First-principles data

AlFeBi2O6 in R3 by vdW-DF-C09 (remark: other calculations of this phase find no net moment) => magnetic moment per formula unit 5.0 μB
In2Ni2Co2ZrHf in P-4m2 by r2SCAN (remark: another spin order may be lower) => magnetic moment per formula unit 3.94 μB
Cl2O·H2O in Imm2 by r2SCAN+D4 => magnetic moment per formula unit 0.00 μB
K2CsBN2 in I4/mmm by r2SCAN => magnetic moment per formula unit 0.00 μB
SnZrF6 in R-3 by r2SCAN => magnetic moment per formula unit 0.00 μB
Pd3Fe in P4/mmm by LDA => magnetic moment per formula unit 0.00 μB
WO3 in Fd-3m by r2SCAN => magnetic moment per formula unit 0.00 μB
Ni2NaGeO6 in C2/m by r2SCAN+rVV10 (remark: the magnetic order is undecided) => magnetic moment per formula unit 1.0 μB
VCrCoCaSe6 in P1 by r2SCAN (remark: the magnetic order is undecided) => magnetic moment per formula unit 4.15 μB
InLaO3 in P6_3/mmc by HSE06 => magnetic moment per formula unit 0.00 μB
MnFe3Li3O8 in R-3m by r2SCAN (remark: other calculations of this phase find no net moment) => magnetic moment per formula unit 12.0 μB
PuRuB4 in Cmmm by r2SCAN => magnetic moment per formula unit 0.00 μB
Li2ZnSn in F-43m by r2SCAN+rVV10 => magnetic moment per formula unit 0.00 μB
FeCo2PtN in P4/mmm by PBEsol+SOC => magnetic moment per formula unit 6.0 μB
rocksalt HfC in Fm-3m by r2SCAN => magnetic moment per formula unit 0.00 μB
Zn2PbS2 in P3m1 by PBEsol => magnetic moment per formula unit 0.00 μB
Sc2CaO4 in Fd-3m by r2SCAN => magnetic moment per formula unit 0.00 μB
BeZnSe2 in I-42d by HSE06 => magnetic moment per formula unit 0.00 μB
Mo2NbTl3S6 in P-62m by vdW-DF3-opt2 => magnetic moment per formula unit 0.00 μB
RuGd2LiO6 in P2_1/c by PBE => magnetic moment per formula unit 11.0 μB
Rh2BaSi2 in I4/mmm by r2SCAN => magnetic moment per formula unit 0.00 μB
NaSnP in R3m by r2SCAN+rVV10 => magnetic moment per formula unit 0.00 μB
Rh2Co3Fe3 in R-3m by r2SCAN => magnetic moment per formula unit 16.85 μB
Ti4CaSr3O12 in C2 by r2SCAN => magnetic moment per formula unit 0.00 μB